Q: What does r2SCAN with HSE06 band edges give for Ruddlesden–Popper Ba3Sn2O7?
A: The p-type Fermi-level pinning energy relative to the valence band maximum is 0.93 eV and the n-type doping limit below the CBM is -0.66 eV.

Q: What does r2SCAN with HSE06 band edges give for ordered CuInSe1.5S0.5 (C2)?
A: The p-type Fermi-level pinning energy relative to the valence band maximum is -0.13 eV and the n-type doping limit below the CBM is -0.22 eV.